Calculated properties

| Formula | Symmetry | Case | Method | Remark | Result |
|---|---|---|---|---|---|
| cesium hydrogen sulfide | P4mm | - | DFT-r2SCAN | - | calculated least direct gap 3.46 eV |
| B2 IrAl | Pm3̄m | - | DFT-PBEsol | - | shear modulus (Hill average) 100.3 GPa; Young's modulus (Hill average) 265.5 GPa; elastic constant C11 331.5 GPa; elastic constant C12 208.6 GPa; elastic constant C44 139.4 GPa; Poisson's ratio (Hill average) 0.323 |
| monoclinic GaAlO₃(100) surface | - | 6.0 Å thick layer | DFT-PBEsol | - | surface electron affinity 4.22 eV |
| TiFe₅Si₂ | P4/mmm | - | DFT-r2SCAN | the magnetic order is undecided | largest atomic moment 2.86 μB; magnetisation 0.54 T; size of the spin polarisation at Fermi level 75 %; lead of parallel spins over the best other order -1 meV per magnetic atom |
| Zn₂GaCr₃O₈ | R3̄m | - | DFT-r2SCAN | - | density 5.58 g/cm³; energy above competing phases 5 meV/atom; cohesive energy 4.99 eV/atom |
| BaCaSiO₄ | P3m1 | - | DFT-r2SCAN | - | electronic permittivity 3.22; lowest optical vibration at Γ -177 cm⁻¹; highest vibration at Γ, with the longitudinal shift 1074 cm⁻¹ |
| PtGe | P63/mmc | - | DFT (LDA) | without LO-TO splitting | highest zone-center phonon frequency 212 cm⁻¹ |
| Sr₃Al₂Si₂ | Immm | lattice fixed to that of Ba₃Al₂Si₂ | DFT-r2SCAN | - | mean distance to the nearest neighbour 2.972 Å; mean distance from the Sr site to its first shell of neighbours 3.563 Å |
| MgInAlO4 | R3m | - | DFT-r2SCAN | doubtful: it includes the strain energy of another functional's geometry | formation energy -2.72 eV per atom |
| AlNbC | R3m | - | DFT-PBEsol | - | resistivity at 300 K 16.8 μΩ cm |
| Ba2PdO2Cl2 | I4/mmm | - | DFT-r2SCAN | - | density 5.53 g/cm³; energy above competing phases 37 meV/atom; cohesive energy 4.62 eV/atom; states at Fermi level 0.38 per eV per atom |
| LiAlSiO4 | I-4 | - | r2SCAN+D4 | - | net magnetic moment 0.00 μB per atom |